compound & space group & method & remark & ratio of the best direction's lattice thermal conductivity to the worst's at 300 K by the Boltzmann equation in r2SCAN+U & lattice thermal conductivity in its worst direction at 300 K by the Boltzmann equation in r2SCAN+U [W/(m K)] & mean lattice thermal conductivity at 300 K by the Boltzmann equation in r2SCAN+U [W/(m K)] \\
\hline
La1 Mo1 O3 & Pnma & Boltzmann equation in r²SCAN+U & without scattering by spins & 1.08 & 4.97 & 5.22 \\